Calculated properties

CdSe (R3m) was studied in DFT (PBEsol), where its volume of the conventional unit cell (hexagonal axes, Z = 15) equals 843.9 Å³. Within DFT (PBEsol), Cu$_6$BSn$_2$ (Fm$\bar{3}$m) is found to have a volume of the conventional unit cell (36 atoms) of 483.2 Å³. Within PBE+U, Cs$_4$SrMn$_3$F$_{12}$ (R$\bar{3}$m) is found to have a volume of the conventional unit cell (hexagonal axes, 60 atoms) of 1195 Å³ and a volume per atom of 19.92 Å³. Within DFT (r2SCAN), In6B (P-1) is found to have a volume of the conventional unit cell of 672.6 Å³ and a number of atoms in the cell of 28. Y$_2$TaNbSn$_2$ (P$\bar{4}$m2) was studied in DFT (PBEsol), where its volume of the conventional unit cell (6 atoms) equals 138.7 Å³. SrCe6O12 (R-3) was studied in DFT (r2SCAN), where its volume of the conventional unit cell (hexagonal axes) equals 880.6 Å³ and its number of atoms in the cell equals 57. HfZnGa$_2$ (P4/mmm) was studied in DFT (r2SCAN), where its volume of the conventional unit cell equals 64.68 Å³ and its number of atoms in the cell equals 4. HfPt3 (P63/mmc) was studied in DFT (r2SCAN), where its volume of the conventional unit cell (8 atoms) equals 128.8 Å³. Sc$_3$Ga$_2$N$_5$ (I$\bar{4}$m2) was studied in DFT (r2SCAN), where its volume of the conventional unit cell equals 265.1 Å³ and its number of formula units Z equals 2. Within DFT (PBEsol), CaSc$_2$ZrO$_6$ (R32) is found to have a volume of the conventional unit cell (hexagonal axes) of 364.8 Å³, a number of atoms in the cell of 30 and a volume per atom of 12.16 Å³. CdZn$_3$O$_4$ (P$\bar{4}$m2) was studied in hybrid DFT (HSE06), where its volume of the conventional unit cell (16 atoms) equals 206.6 Å³ and its volume per atom equals 12.91 Å³. InIr$_3$Te$_5$ (P2/m) was studied in DFT (r2SCAN), where its volume of the conventional unit cell equals 424.8 Å³ and its number of atoms in the cell equals 18. Within PET-OMat-S (machine-learned potential), CaFCl (F$\bar{4}$3m) is found to have a volume of the conventional unit cell (12 atoms) of 241.9 Å³. MnPt$_5$Ga$_4$ (P4/mmm) was studied in DFT (r2SCAN), where its volume of the conventional unit cell (Z = 1) equals 148.9 Å³ and its volume per atom equals 14.89 Å³. wurtzite BeTe (P6$_3$mc) was studied in SCAN, where its volume of the conventional unit cell (Z = 2) equals 89.80 Å³ and its volume per atom equals 22.45 Å³. Within DFT (PBEsol), Ba$_2$SrZr$_3$O$_9$ (Pmm2) is found to have a volume of the conventional unit cell (15 atoms) of 217.1 Å³.